First-principles data

r2SCAN + SOC gives Tl2Cr3S6 in C2/m a spin magnetization μ₀M of 0.41 T.
r2SCAN + SOC predicts that CoPd6Cu5 in Immm has a spin magnetization μ₀M of 0.21 T.
r2SCAN + SOC predicts that SnFe8Ti3 in R3m, #160 has a spin magnetization μ₀M of 1.09 T.
r2SCAN + SOC gives ZnV2Se4 in I41/amd a spin magnetization μ₀M of 0.32 T.
r2SCAN + SOC predicts that PtCo3 in Pmmn, #59 has a spin magnetization μ₀M of 1.46 T. When PtCo3 (hexagonal, P63/mmc) is measured, the saturation magnetisation is 1.382 T.
r2SCAN + SOC predicts that Pd9MnHf2 in P4/mmm, #123 has a spin magnetization μ₀M of 0.27 T.
r2SCAN + SOC predicts that VBaLiCl6 in P312, #149 has a spin magnetization μ₀M of 0.10 T.
r2SCAN + SOC gives Co15V2Y2 in R-3m, #166 a spin magnetization μ₀M of 1.08 T.